Simulation summary

GaCoGe in P4/nmm was studied in vdW-DF2, where its net moment per formula unit equals 0.49 μB.
Within HSE06, YbCo2 in I41/amd (remark: another spin order may be lower) is found to have a magnetic moment of 2.89 μB per formula unit.
Mg3N6Te2 in C2/m was studied in r2SCAN+rVV10, where its total magnetic moment per formula unit equals 0.00 μB.
Within r2SCAN, SnZnNiCo in F-43m is found to have a net magnetic moment of 1.45 μB per formula unit.
Ni8FeGe2 in Immm was studied in r2SCAN, where its total spin moment equals 0.00 μB/formula unit.
Within r2SCAN, TaCoO4 in P-42_1m is found to have a magnetic moment of 0.00 μB per formula unit.
Within r2SCAN+rVV10, MoNi2S5 in P2_1/m is found to have a magnetic moment of 0.14 μB per formula unit.
RbCs2SbCl6 in Fm-3m was studied in r2SCAN+rVV10, where its magnetic moment equals 0.00 μB/formula unit.